First-principles data

According to PET-MAD-S 1.6+D3(BJ) (machine-learned potential), YSc2In2N5 (space group Imm2) has a unit cell volume of 247.8 Å³, a number of formula units Z of 2 and a volume per atom of 12.39 Å³. According to HSE03, LaPdAuAg (space group R3m, no. 160) has a cell volume V (hexagonal axes) of 270.6 Å³, a number of formula units Z of 3 and a volume per atom of 22.55 Å³.